When tetragonal In-Sn compound InSn (space group P4/mmm) (ε_[100] = +1%, uniaxial) is calculated with GGA-PBEsol (remark: doubtful: the k-mesh, or the interpolation on it, may be too coarse), the energy difference ΔE with respect to the unstrained lattice is 0.639 meV/atom and the longitudinal stress in uniaxial tension (+) or compression (−) is 0.701 GPa. When tetragonal Ca-Mg-Bi compound CaMgBi (space group I4/mmm) is calculated with r2SCAN+rVV10, the K_0 is 43 GPa.